Calculated properties

calcium zinc germanide CaZnGe (P63/mmc, no. 194) by vdW-DF3-opt1 → volume of the unit cell 124.1 Å³, number of formula units Z 2, volume per atom 20.69 Å³
Nb-Ni compound Nb2Ni7 (C2/m, no. 12) by r²SCAN → volume of the unit cell 213.8 Å³, number of formula units Z 2
ScAlO3 (P63cm) by r²SCAN → volume of the unit cell (Z = 6) 307.2 Å³
copper tungsten telluride Cu2WTe4 (I-42m, no. 121) by r²SCAN → volume of the unit cell (Z = 2) 410.2 Å³, volume per atom 29.30 Å³
BiCY3 (Cmmm, no. 65) by r²SCAN → volume of the unit cell (20 atoms) 486.6 Å³
Pt-Zn-Sn compound PtZnSn (F-43m, no. 216) by r²SCAN → volume of the unit cell (Z = 4) 234.2 Å³
AsBSi2 (I-42d, no. 122) by GGA-PBEsol → volume of the unit cell (16 atoms) 258.5 Å³
niobium pentoxide (P2/m, no. 10) by SevenNet-0 (machine-learned potential) → volume of the unit cell 101.1 Å³, number of atoms in the cell 7, volume per atom 14.44 Å³
B2O6PbSr (R-3, no. 148) by MACE-MPA-0 (machine-learned potential) → volume of the unit cell (hexagonal axes, 30 atoms) 394.4 Å³
mackinawite (iron(II) sulfide) by r2SCAN+rVV10 → volume of the unit cell (4 atoms) 73.48 Å³
BaGaGeZn2 (I4mm, no. 107) by r²SCAN → volume of the unit cell 216.6 Å³, number of atoms in the cell 10
platinum nickel silicide PtNiSi2 (Pmc21, no. 26) by HSE06 → volume of the unit cell (Z = 2) 106.6 Å³
gallium bismuth arsenide Ga2BiAs (I-42d, no. 122) by r2SCAN+rVV10 → volume of the unit cell 425.8 Å³, number of atoms in the cell 16
Al3BP4 (Pmm2, no. 25) by GFN1-xTB (tight binding) → volume of the unit cell (8 atoms) 151.8 Å³, volume per atom 18.98 Å³
MoZn7 (Fm-3m) by GGA-PBEsol → volume of the unit cell (Z = 4) 450.6 Å³
titanium selenide Ti5Se4 (I4/m, no. 87) by PET-OMAD-S (machine-learned potential) → volume of the unit cell 316.4 Å³, number of atoms in the cell 18
tin lead chloride SnPbCl4 (P-1, no. 2) by GGA-PBEsol → volume of the unit cell (Z = 2) 340.5 Å³
cesium indium arsenide Cs6In3As5 (Cmce, no. 64) by r2SCAN+rVV10 → volume of the unit cell 4160 Å³, number of formula units Z 8
Cd2HgS2Te (I-4m2) by Stillinger-Weber (force field) → volume of the unit cell (12 atoms) 332.4 Å³
GeSi4Sn3 (Pmm2, no. 25) by MACE-MPA-0 (machine-learned potential) → volume of the unit cell 206.9 Å³, number of formula units Z 1
LaNa2S3ScSe (Pm, no. 6) by GGA-PBEsol → volume of the unit cell 184.0 Å³, number of atoms in the cell 8, volume per atom 23.00 Å³
Ta-Nb-W-Mo compound TaNb2W4Mo (R-3m, no. 166) by HSE12s → volume of the unit cell (hexagonal axes, 24 atoms) 392.3 Å³
Cs2HgSn (Cmcm) by HSEsol → volume of the unit cell (16 atoms) 713.8 Å³, volume per atom 44.61 Å³
zirconium niobium antimonide ZrNbSb (I4/mmm, no. 139) by PET-MAD-S 1.6 (machine-learned potential) → volume of the unit cell 253.4 Å³, number of atoms in the cell 12